First-principles data

Co₂₀Mn₃B₆ (Fm3̄m) | r2SCAN+DMFT at 600 K with a fixed double counting | spectral weight on magnetic ions normalised to the total at the poorer edge of the DMFT energy gap, assigned 0 if there is no gap or a broad band sets it: 0.00 % | average long-lived magnetic moment of the Mn atoms from DMFT: 3.17 Bohr magnetons
Pt₅VTi₂ (Ibam) | r2SCAN+DMFT at 600 K with a fixed double counting | spectral weight on magnetic ions normalised to the total at the poorer edge of the DMFT energy gap, assigned 0 if there is no gap or a broad band sets it: 0.00 %